[PBEsol] B9C2N9 in R3m: total spin moment = 0.00 μB per formula unit
[r2SCAN+rVV10] bismuth manganese telluride Bi10MnTe7 in C2/m: total spin moment = 0.00 μB per formula unit
[HISS] MnPbAl2 in I4/mmm (remark: another spin order may be lower): total spin moment = 4.29 μB per formula unit
[PBEsol] cesium chromium sulfide Cs4CrS4 in I-42m (remark: another spin order may be lower): total spin moment = 2.00 μB per formula unit
[r²SCAN] intermetallic LiCo2Rh in P4mm: total spin moment = 4.51 μB per formula unit
[r²SCAN] intermetallic HfBe2 in I4_1/amd: total spin moment = 0.00 μB per formula unit
[r²SCAN] scandium copper zinc nitride Sc3CuZn2N in Fd-3m: total spin moment = 0.22 μB per formula unit
[r²SCAN] MgVPI in P4/mmm: total spin moment = 0.00 μB per formula unit
[PBE] ytterbium magnesium gallium hydride YbMgGaH in P4/nmm: total spin moment = 0.00 μB per formula unit
[r²SCAN] lanthanum niobium oxide LaNb3O9 in P6_3/m: total spin moment = 0.00 μB per formula unit
[r²SCAN] sodium silver oxide Na3AgO in Pm-3m: total spin moment = 0.00 μB per formula unit
[HSE06] manganese hafnium nitride MnHfN2 in Pna2_1: total spin moment = 0.00 μB per formula unit
[HSE06] intermetallic CaMg6Pr in P-6m2 (remark: another spin order may be lower): total spin moment = 3.03 μB per formula unit
[r2SCAN+rVV10] Cr2OTeBr2 in Pmm2 (remark: another spin order may be lower): total spin moment = 6.55 μB per formula unit
[r²SCAN] NbNi15Al4 in P4/mmm: total spin moment = 2.61 μB per formula unit
[HSE06] indium tantalum oxide In2Ta4O11 in R-3c: total spin moment = 0.00 μB per formula unit
[PBEsol+SOC] NbFeNi2 in I4/mmm: total spin moment = 1.71 μB per formula unit
[revPBE] intermetallic RuCoPtNi in Pmmm (remark: another spin order may be lower): total spin moment = 2.80 μB per formula unit
[r2SCAN+rVV10] TiV2S4Se2 in P-3m1 (remark: another spin order may be lower): total spin moment = 2.05 μB per formula unit
[r2SCAN+D4] cadmium diarsenide in I4_122: total spin moment = 0.00 μB per formula unit
[r2SCAN+rVV10] PdScAlTe5 in P-3m1: total spin moment = 0.00 μB per formula unit
[r2SCAN+rVV10] Rb2TaCl4F2 in C2/m: total spin moment = 0.00 μB per formula unit
[r²SCAN] intermetallic NiPt in Cm: total spin moment = 1.23 μB per formula unit
[vdW-DF3-opt2] molybdenum diboride in R-3m: total spin moment = 0.00 μB per formula unit